Compound, Space group, Theory, Result
tetragonal MnNi5As, P4/mmm, r²SCAN, volume of the conventional unit cell 84.21 Å³; number of formula units Z 1
tetragonal Ta4Mn, I4/m, r²SCAN, unit-cell volume (10 atoms) 165.7 Å³
SrAgIn, Imm2, HSE12s, unit-cell volume 339.8 Å³; number of formula units Z 4
cubic germanium monotelluride, Fm-3m, r²SCAN, cell volume V (Z = 4) 212.9 Å³
cubic Fe20Ga3B6, Fm-3m, r²SCAN, cell volume V (116 atoms) 1235 Å³; volume per atom 10.65 Å³
tetragonal YPt2Ge2, P4/nmm, r2SCAN+rVV10, unit cell volume 182.3 Å³; number of formula units Z 2
monoclinic Ag2TaNbO6, C2/m, r²SCAN, conventional cell volume 570.4 Å³; number of atoms in the cell 40
rhombohedral Be3WO6, R3, r²SCAN, cell volume V (hexagonal axes) 272.1 Å³; number of formula units Z 3
Cd5S4Se, I4/mmm, PBE, volume of the conventional unit cell 431.0 Å³; number of formula units Z 2; volume per atom 21.55 Å³
orthorhombic In2TaAsO8, Cmmm, r2SCAN+D3(BJ), unit cell volume (Z = 2) 277.3 Å³
rhombohedral Ta2W3Mn, R-3m, r²SCAN, unit cell volume (hexagonal axes) 296.7 Å³; number of formula units Z 3
CoAu5Ga2Bi2, P3m1, PBEsol, unit-cell volume (10 atoms) 203.8 Å³
monoclinic CuTi2O5, C2/c, r2SCAN+U, unit cell volume (32 atoms) 339.8 Å³
ScNiSn, Pnma, r²SCAN, unit-cell volume 215.9 Å³; number of atoms in the cell 12
triclinic LiBa3Pu2O9, P1, r2SCAN+U, unit-cell volume (Z = 1) 233.1 Å³; volume per atom 15.54 Å³
Cs2AuSn, I-4c2, r²SCAN, cell volume V 2745 Å³; number of formula units Z 16
monoclinic Ge5S2Se8, C2/m, rev-vdW-DF2, volume of the conventional unit cell (30 atoms) 671.3 Å³
MgPtTe, F-43m, PBEsol, unit cell volume (12 atoms) 253.6 Å³; volume per atom 21.13 Å³
triclinic Fe2RuAl2Si3, P-1, r²SCAN, unit cell volume 203.0 Å³; number of formula units Z 2
orthorhombic Mo2NbN3, Immm, PBE, conventional cell volume 124.6 Å³; number of formula units Z 2
tetragonal aluminium tantalate (AlTaO4), I4_1md, HSE06, unit cell volume 246.7 Å³; number of formula units Z 4; volume per atom 10.28 Å³
monoclinic PbZn3Se2Te2, Pm, PBEsol, cell volume V 220.0 Å³; number of atoms in the cell 8; volume per atom 27.50 Å³
Si5GeN8, Cc, PET-MAD-S 1.6 (machine-learned potential), volume of the unit cell (56 atoms) 599.8 Å³; volume per atom 10.71 Å³
orthorhombic NbO2I, Pnma, r2SCAN+rVV10, unit cell volume 308.8 Å³; number of formula units Z 4; volume per atom 19.30 Å³